First-principles data

amorphous Si–Mg–Al–O (27.9 at.% Si, 4.6 at.% Mg, 2.8 at.% Al and 64.7 at.% O) | r2SCAN+rVV10 (remark: a learned potential made the glass) | Cahill-Pohl minimum thermal conductivity at 300 K: 1.1 W/(m K) | Cahill-Pohl minimum thermal conductivity at high temperature: 1.3 W/(m K) | longitudinal speed of sound: 6.05 km/s | transverse speed of sound: 3.69 km/s
amorphous Hf53Zr26Al13Ba8 oxynitride with 28% N | r2SCAN+rVV10 (remark: a learned potential made the glass) | Cahill-Pohl minimum thermal conductivity at 300 K: 0.93 W/(m K) | Cahill-Pohl minimum thermal conductivity at high temperature: 1.0 W/(m K) | longitudinal speed of sound: 5.13 km/s | transverse speed of sound: 2.69 km/s
amorphous Hf–Zr–La–Mg–O (13.7 at.% Hf, 10.5 at.% Zr, 7.6 at.% La, 4.3 at.% Mg and 64 at.% O) | r2SCAN+rVV10 (remark: a learned potential made the glass) | Cahill-Pohl minimum thermal conductivity at 300 K: 0.91 W/(m K) | Cahill-Pohl minimum thermal conductivity at high temperature: 1.0 W/(m K) | longitudinal speed of sound: 4.99 km/s | transverse speed of sound: 2.59 km/s
amorphous In–Si–O (29 at.% In, 9.2 at.% Si and 61.8 at.% O) | r2SCAN+rVV10 (remark: a learned potential made the glass) | Cahill-Pohl minimum thermal conductivity at 300 K: 0.90 W/(m K) | Cahill-Pohl minimum thermal conductivity at high temperature: 1.0 W/(m K) | longitudinal speed of sound: 5.02 km/s | transverse speed of sound: 2.49 km/s
amorphous Si:H (50 at.% Si and 50 at.% H, density 2.073 g/cm³) | r2SCAN+rVV10 (remark: a learned potential made the glass) | Cahill-Pohl minimum thermal conductivity at 300 K: 1.3 W/(m K) | Cahill-Pohl minimum thermal conductivity at high temperature: 1.6 W/(m K) | longitudinal speed of sound: 6.95 km/s | transverse speed of sound: 3.75 km/s
amorphous GePSe (atomic ratio Ge:P:Se = 15:12:73) | r2SCAN+rVV10 (remark: a learned potential made the glass; its conductivities tend to be high) | Cahill-Pohl minimum thermal conductivity at 300 K: 0.26 W/(m K) | Cahill-Pohl minimum thermal conductivity at high temperature: 0.26 W/(m K) | longitudinal speed of sound: 2.16 km/s | transverse speed of sound: 1.15 km/s
amorphous AsSe (atomic ratio As:Se = 15:85) | r2SCAN+rVV10 (remark: a learned potential made the glass; its conductivities tend to be high) | Cahill-Pohl minimum thermal conductivity at 300 K: 0.23 W/(m K) | Cahill-Pohl minimum thermal conductivity at high temperature: 0.23 W/(m K) | longitudinal speed of sound: 1.98 km/s | transverse speed of sound: 1.04 km/s
amorphous Si–Sr–O (31.7 at.% Si, 2.4 at.% Sr and 65.9 at.% O) | r2SCAN+rVV10 (remark: a learned potential made the glass; the cells have voids) | Cahill-Pohl minimum thermal conductivity at 300 K: 0.99 W/(m K) | Cahill-Pohl minimum thermal conductivity at high temperature: 1.1 W/(m K) | longitudinal speed of sound: 5.68 km/s | transverse speed of sound: 3.35 km/s
amorphous Zn31Al30In26Ga13 oxide | r2SCAN+rVV10 (remark: a learned potential made the glass) | Cahill-Pohl minimum thermal conductivity at 300 K: 1.0 W/(m K) | Cahill-Pohl minimum thermal conductivity at high temperature: 1.2 W/(m K) | longitudinal speed of sound: 5.63 km/s | transverse speed of sound: 2.88 km/s
amorphous Sn–Zn–Ga–O (15.1 at.% Sn, 14.3 at.% Zn, 10.4 at.% Ga and 60.2 at.% O) | r2SCAN+rVV10 (remark: a learned potential made the glass) | Cahill-Pohl minimum thermal conductivity at 300 K: 0.99 W/(m K) | Cahill-Pohl minimum thermal conductivity at high temperature: 1.1 W/(m K) | longitudinal speed of sound: 5.29 km/s | transverse speed of sound: 2.68 km/s
amorphous Zr–Bi–Ti–O (17.9 at.% Zr, 14.3 at.% Bi, 3.6 at.% Ti and 64.3 at.% O) | r2SCAN+rVV10 (remark: a learned potential made the glass) | Cahill-Pohl minimum thermal conductivity at 300 K: 0.78 W/(m K) | Cahill-Pohl minimum thermal conductivity at high temperature: 0.85 W/(m K) | longitudinal speed of sound: 4.31 km/s | transverse speed of sound: 2.28 km/s
amorphous Ta–Bi–O (23.3 at.% Ta, 7.4 at.% Bi and 69.3 at.% O) | r2SCAN+rVV10 (remark: a learned potential made the glass) | Cahill-Pohl minimum thermal conductivity at 300 K: 0.65 W/(m K) | Cahill-Pohl minimum thermal conductivity at high temperature: 0.69 W/(m K) | longitudinal speed of sound: 3.49 km/s | transverse speed of sound: 1.96 km/s
amorphous Al–Mg–Hf–Y–O (16.9 at.% Al, 9.6 at.% Mg, 8.8 at.% Hf, 4.8 at.% Y and 59.8 at.% O) | r2SCAN+rVV10 (remark: a learned potential made the glass) | Cahill-Pohl minimum thermal conductivity at 300 K: 1.2 W/(m K) | Cahill-Pohl minimum thermal conductivity at high temperature: 1.4 W/(m K) | longitudinal speed of sound: 6.08 km/s | transverse speed of sound: 3.30 km/s
amorphous Bi–Nb–Al–O (22.9 at.% Bi, 9.1 at.% Nb, 4.4 at.% Al and 63.6 at.% O) | r2SCAN+rVV10 (remark: a learned potential made the glass) | Cahill-Pohl minimum thermal conductivity at 300 K: 0.56 W/(m K) | Cahill-Pohl minimum thermal conductivity at high temperature: 0.59 W/(m K) | longitudinal speed of sound: 3.14 km/s | transverse speed of sound: 1.77 km/s
amorphous Si–Zr–Hf–Al–O–N (11.3 at.% Si, 10.2 at.% Zr, 9.1 at.% Hf, 7.2 at.% Al, 43 at.% O and 19.3 at.% N) | r2SCAN+rVV10 (remark: a learned potential made the glass) | Cahill-Pohl minimum thermal conductivity at 300 K: 1.1 W/(m K) | Cahill-Pohl minimum thermal conductivity at high temperature: 1.3 W/(m K) | longitudinal speed of sound: 5.86 km/s | transverse speed of sound: 3.14 km/s
amorphous Si41H32C27 at 2.045 g/cm³ | r2SCAN+rVV10 (remark: a learned potential made the glass; the alloy has partly unmixed) | Cahill-Pohl minimum thermal conductivity at 300 K: 1.3 W/(m K) | Cahill-Pohl minimum thermal conductivity at high temperature: 1.7 W/(m K) | longitudinal speed of sound: 7.40 km/s | transverse speed of sound: 4.51 km/s
amorphous SiN₀.₅₆₂ (density 2.550 g/cm³) | r2SCAN+rVV10 (remark: a learned potential made the glass) | Cahill-Pohl minimum thermal conductivity at 300 K: 1.3 W/(m K) | Cahill-Pohl minimum thermal conductivity at high temperature: 1.7 W/(m K) | longitudinal speed of sound: 8.60 km/s | transverse speed of sound: 5.06 km/s
amorphous GeSbTeSe (atomic ratio Ge:Sb:Te:Se = 30:8:27:35) | r2SCAN+rVV10 (remark: a learned potential made the glass; its conductivities tend to be high) | Cahill-Pohl minimum thermal conductivity at 300 K: 0.26 W/(m K) | Cahill-Pohl minimum thermal conductivity at high temperature: 0.27 W/(m K) | longitudinal speed of sound: 2.30 km/s | transverse speed of sound: 1.25 km/s
amorphous La–Al–Hf–Y–O–N (27 at.% La, 8.1 at.% Al, 3.9 at.% Hf, 3.9 at.% Y, 38.8 at.% O and 18.3 at.% N) | r2SCAN+rVV10 (remark: a learned potential made the glass) | Cahill-Pohl minimum thermal conductivity at 300 K: 0.73 W/(m K) | Cahill-Pohl minimum thermal conductivity at high temperature: 0.79 W/(m K) | longitudinal speed of sound: 4.55 km/s | transverse speed of sound: 2.27 km/s
amorphous Si–Al–P–Mg–O (21.3 at.% Si, 6.2 at.% Al, 4.5 at.% P, 2.4 at.% Mg and 65.6 at.% O) | r2SCAN+rVV10 (remark: a learned potential made the glass) | Cahill-Pohl minimum thermal conductivity at 300 K: 1.0 W/(m K) | Cahill-Pohl minimum thermal conductivity at high temperature: 1.2 W/(m K) | longitudinal speed of sound: 5.80 km/s | transverse speed of sound: 3.44 km/s
amorphous C66H34 at 1.743 g/cm³ | r2SCAN+rVV10 (remark: a learned potential made the glass) | Cahill-Pohl minimum thermal conductivity at 300 K: 1.7 W/(m K) | Cahill-Pohl minimum thermal conductivity at high temperature: 2.6 W/(m K) | longitudinal speed of sound: 8.84 km/s | transverse speed of sound: 4.91 km/s
amorphous Ti–Si–O (29.3 at.% Ti, 4 at.% Si and 66.7 at.% O) | r2SCAN+rVV10 (remark: a learned potential made the glass) | Cahill-Pohl minimum thermal conductivity at 300 K: 1.2 W/(m K) | Cahill-Pohl minimum thermal conductivity at high temperature: 1.4 W/(m K) | longitudinal speed of sound: 6.22 km/s | transverse speed of sound: 3.43 km/s
amorphous GeAsTe (atomic ratio Ge:As:Te = 27:31:42) | r2SCAN+rVV10 (remark: a learned potential made the glass; its conductivities tend to be high) | Cahill-Pohl minimum thermal conductivity at 300 K: 0.29 W/(m K) | Cahill-Pohl minimum thermal conductivity at high temperature: 0.30 W/(m K) | longitudinal speed of sound: 2.49 km/s | transverse speed of sound: 1.36 km/s
amorphous Zn–In–Zr–Ga–O (13.8 at.% Zn, 12.2 at.% In, 10.2 at.% Zr, 4.5 at.% Ga and 59.3 at.% O) | r2SCAN+rVV10 (remark: a learned potential made the glass) | Cahill-Pohl minimum thermal conductivity at 300 K: 0.96 W/(m K) | Cahill-Pohl minimum thermal conductivity at high temperature: 1.1 W/(m K) | longitudinal speed of sound: 5.37 km/s | transverse speed of sound: 2.63 km/s
amorphous GeAsTe (atomic ratio Ge:As:Te = 24:20:56) | r2SCAN+rVV10 (remark: a learned potential made the glass; its conductivities tend to be high) | Cahill-Pohl minimum thermal conductivity at 300 K: 0.26 W/(m K) | Cahill-Pohl minimum thermal conductivity at high temperature: 0.26 W/(m K) | longitudinal speed of sound: 2.30 km/s | transverse speed of sound: 1.24 km/s
amorphous Al₃NO₃ | r2SCAN+rVV10 (remark: a learned potential made the glass) | Cahill-Pohl minimum thermal conductivity at 300 K: 1.5 W/(m K) | Cahill-Pohl minimum thermal conductivity at high temperature: 2.1 W/(m K) | longitudinal speed of sound: 8.65 km/s | transverse speed of sound: 4.87 km/s
amorphous As31Se58Te11 | r2SCAN+rVV10 (remark: a learned potential made the glass; its conductivities tend to be high) | Cahill-Pohl minimum thermal conductivity at 300 K: 0.24 W/(m K) | Cahill-Pohl minimum thermal conductivity at high temperature: 0.25 W/(m K) | longitudinal speed of sound: 2.11 km/s | transverse speed of sound: 1.09 km/s
amorphous Ta–Ba–O (25.8 at.% Ta, 4.9 at.% Ba and 69.3 at.% O) | r2SCAN+rVV10 (remark: a learned potential made the glass) | Cahill-Pohl minimum thermal conductivity at 300 K: 0.67 W/(m K) | Cahill-Pohl minimum thermal conductivity at high temperature: 0.71 W/(m K) | longitudinal speed of sound: 3.72 km/s | transverse speed of sound: 2.04 km/s
amorphous In–Zn–O (23 at.% In, 21.2 at.% Zn and 55.8 at.% O) | r2SCAN+rVV10 (remark: a learned potential made the glass) | Cahill-Pohl minimum thermal conductivity at 300 K: 0.89 W/(m K) | Cahill-Pohl minimum thermal conductivity at high temperature: 1.0 W/(m K) | longitudinal speed of sound: 4.96 km/s | transverse speed of sound: 2.43 km/s
amorphous Si64C26O10 at 2.358 g/cm³ | r2SCAN+rVV10 (remark: a learned potential made the glass) | Cahill-Pohl minimum thermal conductivity at 300 K: 1.2 W/(m K) | Cahill-Pohl minimum thermal conductivity at high temperature: 1.6 W/(m K) | longitudinal speed of sound: 7.98 km/s | transverse speed of sound: 4.96 km/s
amorphous As45Te29Se26 | r2SCAN+rVV10 (remark: a learned potential made the glass; its conductivities tend to be high) | Cahill-Pohl minimum thermal conductivity at 300 K: 0.26 W/(m K) | Cahill-Pohl minimum thermal conductivity at high temperature: 0.26 W/(m K) | longitudinal speed of sound: 2.24 km/s | transverse speed of sound: 1.18 km/s